LiMnRuCl$_6$ (space group P312) | r2SCAN+U+rVV10 | energy above the convex hull of competing phases 4 meV per atom
BAl$_3$As$_4$ (space group R3m) | PBEsol | incompressibility 79 GPa